Calculated properties

Task: estimate the PBEsol+DMFT result for the cobalt iridium silicide Co2IrSi2 in P3m1.
Answer: Sommerfeld coefficient γ 15.070 mJ/(mol K²)

Q: What does PBEsol+DMFT give for Ni2SnSb in Amm2?
A: The Sommerfeld coefficient γ is 4.944 mJ/(mol K²).

Task: estimate the PBEsol+DMFT result for intermetallic CoV in Pm-3m (+0.5% uniaxial strain along [110]).
Answer: Sommerfeld coefficient γ 25.28 mJ/(mol K²)

Task: estimate the PBEsol+DMFT result for intermetallic MoMn2Pt in P4/mmm.
Answer: Sommerfeld coefficient γ 30.604 mJ/(mol K²)

Task: estimate the PBEsol+DMFT result for HfNbZn6 in P4/mmm.
Answer: Sommerfeld coefficient γ 9.512 mJ/(mol K²)

Q: What does PBEsol+DMFT give for the iron telluride FeTe3 in P2_1/m?
A: The Sommerfeld coefficient γ is 11.836 mJ/(mol K²).

Task: estimate the PBEsol+DMFT result for Zr3Ti3GeSi2 in P-62m.
Answer: Sommerfeld coefficient γ 14.859 mJ/(mol K²)

Q: What does PBEsol+DMFT give for intermetallic Ag3Rh3Co6Al4 in Cm?
A: The Sommerfeld coefficient γ is 210.4 mJ/(mol K²).